{"formula": "film of RuAl(100) on BaNiO3(11-20)", "xc": "r2SCAN+rVV10", "shortest distance across [Å]": 1.82, "interface dipole [eV]": 0.32}
{"formula": "Li2Ga2Se3Te", "sg": "C2, monoclinic", "xc": "PBEsol", "lowest optical phonon at the zone centre (negative if imaginary) [cm⁻¹]": 59.37, "mean electronic relative permittivity": 6.496, "long-wavelength refractive index (mean over directions)": 2.549}
{"formula": "La3Al2Ge2", "sg": "Immm, orthorhombic", "xc": "r2SCAN", "states at the Fermi level per eV per atom of its element (La 5d)": 0.61, "states at the Fermi level per eV per atom of its element (La 4f)": 0.048, "states at the Fermi level per eV per atom of its element (Al 3p)": 0.22, "states at the Fermi level per eV per atom of its element (Ge 4s)": 0.008, "states at the Fermi level per eV per atom of its element (Ge 4p)": 0.080}
{"formula": "SnMo(PO4)2", "sg": "C2/m, monoclinic", "case": "Sn-119 Moessbauer spectrometry", "xc": "r2SCAN", "isomer shift against CaSnO3 or SnO2 (Sn) [mm/s]": 4.61, "quadrupole splitting (Sn) [mm/s]": 0.74, "field gradient Vzz (Sn) [×10²¹ V/m²]": -8.36, "field gradient's asymmetry (Sn)": 0.67}